vdW-DF3-opt2 run on In3Y4Te9 (R-3m, no. 166) finished: volume of the conventional unit cell (hexagonal axes, Z = 3) = 1570 Å³
OFR2 run on SnAuSc (P6_3/mmc, no. 194) finished: volume of the conventional unit cell = 122.1 Å³, number of atoms in the cell = 6
SevenNet-0+D3(BJ) (machine-learned potential) run on B2AsSb (Pmm2) finished: volume of the conventional unit cell = 189.1 Å³, number of atoms in the cell = 12
r2SCAN run on ZnCo2La6 (Immm, no. 71) finished: volume of the conventional unit cell (Z = 4) = 1015 Å³, volume per atom = 28.19 Å³
PBEsol run on Mo2ZrHfO8 (C222, no. 21) finished: volume of the conventional unit cell (24 atoms) = 321.2 Å³
PBEsol run on cubic rubidium germanium triiodide finished: volume of the conventional unit cell = 195.8 Å³, number of formula units Z = 1, volume per atom = 39.17 Å³
PET-OMat-S+D3(BJ) (machine-learned potential) run on carbon dioxide (CO2) (Pbcn, no. 60) finished: volume of the conventional unit cell = 185.0 Å³, number of atoms in the cell = 12
PBEsol run on GaAl3N4 (P-4m2, no. 115) finished: volume of the conventional unit cell = 85.59 Å³, number of formula units Z = 1
r2SCAN+rVV10 run on Mo3InTe3 (P6_3/m, no. 176) finished: volume of the conventional unit cell = 354.8 Å³, number of formula units Z = 2
PET-OMat-S (machine-learned potential) run on ZnPd2Ni4Mo (P-4m2, no. 115) finished: volume of the conventional unit cell = 102.3 Å³, number of atoms in the cell = 8
r2SCAN+D4 run on BPO4NH3 (P3, no. 143) finished: volume of the conventional unit cell = 92.60 Å³, number of formula units Z = 1
r2SCANh run on URbO3 (Pm-3m, no. 221) finished: volume of the conventional unit cell (5 atoms) = 80.64 Å³, volume per atom = 16.13 Å³
PBEsol run on In3As2Sb (P3m1, no. 156) finished: volume of the conventional unit cell (6 atoms) = 182.1 Å³, volume per atom = 30.34 Å³
PBEsol run on HfTiC2 (R-3m, no. 166) finished: volume of the conventional unit cell (hexagonal axes) = 133.0 Å³, number of atoms in the cell = 12
PET-MAD-S 1.6 (machine-learned potential) run on hafnium titanate (HfTiO4) (Pmn2_1, no. 31) finished: volume of the conventional unit cell = 137.5 Å³, number of atoms in the cell = 12, volume per atom = 11.46 Å³
PBEsol run on Rb8SiGeO8 (P1, no. 1) finished: volume of the conventional unit cell = 366.4 Å³, number of formula units Z = 1
HSE06 run on NiPtGeSi (Pmn2_1, no. 31) finished: volume of the conventional unit cell = 113.2 Å³, number of atoms in the cell = 8
r2SCAN+rVV10 run on InNb2S4 (R-3m) finished: volume of the conventional unit cell (hexagonal axes) = 418.1 Å³, number of atoms in the cell = 21
r2SCAN run on Ir2ZnSe4 (Fd-3m, no. 227) finished: volume of the conventional unit cell (56 atoms) = 1158 Å³, volume per atom = 20.67 Å³
r2SCAN run on MgP3 (R-3m) finished: volume of the conventional unit cell (hexagonal axes, 24 atoms) = 473.3 Å³
r2SCAN run on Sc2KRbAs2O (I4mm, no. 107) finished: volume of the conventional unit cell (Z = 2) = 336.6 Å³, volume per atom = 24.04 Å³
PET-MAD-S 1.6 (machine-learned potential) run on In3GaAsN3 (Pm) finished: volume of the conventional unit cell = 271.6 Å³, number of atoms in the cell = 16
PET-OMAD-S (machine-learned potential) run on Cd2MgS2Se (Imm2, no. 44) finished: volume of the conventional unit cell = 301.3 Å³, number of atoms in the cell = 12, volume per atom = 25.11 Å³
r2SCAN run on Tl4KF12 (Im-3, no. 204) finished: volume of the conventional unit cell (34 atoms) = 659.3 Å³